Calculated properties

scheelite-type SrCrO$_{4}$ (001) surface, 12.3 Å thick layer / MACE-MPA-0 (machine-learned potential) / surface energy: 0.39 J/m2
SiO$_{2}$(100) [P4$_{1}$2$_{1}$2]/AlInAs$_{2}$(112) [zincblende (110)] stack / r²SCAN+rVV10 / shortest distance across: 1.72 Å
TlPd$_{2}$Se$_{3}$ (P-3m1, no. 164) / DFT (r2SCAN) / bulk over shear modulus: 1.98 / longitudinal sound speed: 2.60 km/s / transverse sound speed: 1.43 km/s / mean sound speed: 1.59 km/s / Debye temperature: 165 K / minimum lattice thermal conductivity: 0.37 W/(m K)
Sr2Rh4PtB4 (Fmmm), (133) surface / DFT (r2SCAN) / work function: 3.53 eV
MgRuZn6 (C2/m) / DFT (r2SCAN) / plasma frequency: 3.95 eV / rms Fermi velocity: 5.69 ×10⁵ m/s / resistivity times mean free path: 18.8 ×10⁻¹⁶ Ω m² / lowest plasma frequency: 3.28 eV / highest plasma frequency: 4.70 eV / resistivity times mean free path along best axis: 13.5 ×10⁻¹⁶ Ω m²
Sc$_{5}$GaN$_{6}$ (C2/m, no. 12), under biaxial strain of +2% in the (001) plane / hybrid DFT (HSE06) / calculated smallest direct gap: 2.395 eV / hole mass (harmonic mean over directions): 0.411 m_e / energy relative to the unstrained cell: 13.51 meV/atom / mean in-plane stress, positive in tension: 9.603 GPa
β-GaN / a model fitted to full electron-phonon transport (PBEsol, on bands fitted to HSE06's, with spin-orbit coupling) / best power factor with holes, as a mean over directions, by a model fitted to full matrix elements: 58 μW/(cm K²)
Ba$_{2}$O$_{2}$Te (C2/m, no. 12) / DFT (PBEsol) / hole mass (harmonic mean over directions): 0.584 m_e / shear modulus (Hill average): 23.60 GPa / Young's modulus (Hill average): 60.71 GPa / Poisson's ratio (Hill average): 0.286 / longitudinal speed of sound in a polycrystal: 3.702 km/s
amorphous Ti47Zn34Nb19 oxide / r²SCAN+rVV10 (remark: a learned potential made the glass; this method failed its lab check; its conductivities tend to be low) / Allen-Feldman thermal conductivity (100 K): 0.486 W/(m K) / Allen-Feldman thermal conductivity (150 K): 0.685 W/(m K) / Allen-Feldman thermal conductivity (200 K): 0.828 W/(m K) / Allen-Feldman thermal conductivity (250 K): 0.929 W/(m K) / Allen-Feldman thermal conductivity (400 K): 1.09 W/(m K) / Allen-Feldman thermal conductivity (500 K): 1.14 W/(m K)
Mn$_{3}$GaVSe$_{8}$ (R3m, no. 160), neutral vacancy on the Se sublattice (next to 3 Mn), 26-atom supercell / DFT (r2SCAN) / density of states within about 0.4 eV of the Fermi level: 0.412 states/eV per atom / spin polarisation near the Fermi level: 95.26 % / net spin moment of the cell: 27.96 μB / largest spin moment on one atom: 4.045 μB
La$_{2}$Mg$_{4}$NiAu (Amm2, no. 38) / DFT (r2SCAN) / electrons per atom (filled shells, Au 5d): 9.6 / band centre from the Fermi level (filled shells, Au 5d): -5.33 eV
Sc2HfCu4Si4 (Immm) / DFT (r2SCAN) / mean Bader charge (Sc): 1.56 e / mean Bader charge (Hf): 1.58 e / mean Bader charge (Cu): -0.39 e / mean Bader charge (Si): -0.78 e
Ni$_{3}$Sn (I4/mmm, no. 139) / MACE-MPA-0 (machine-learned potential) / formation energy: -0.16 eV/atom; vs measured: Ni3Sn (LT, P63/mmc): formation enthalpy -93.8 kJ/mol (298 K)
Rb$_{4}$MgH$_{6}$ (P4/mnc, no. 128) / r²SCAN shifted to the HSE06 gap / onset of direct absorption at 1 per μm: 3.70 eV / calculated onset above band gap: 0.59 eV / onset of direct absorption at 10 per μm: 4.61 eV / direct absorption at 589 nm: 0.00 per μm / efficiency of an ideal solar cell 0.5 μm thick by direct absorption: 0.7 %
Ti$_{5}$Ru$_{4}$Rh (P4/mmm, no. 123) / DFT (r2SCAN) / mean interband ε2 from 800 to 2500 nm: 26
HgMg$_{2}$SSe$_{2}$ (P3m1, no. 156) / DFT (PBEsol) (remark: doubtful) / static dielectric constant: 11.3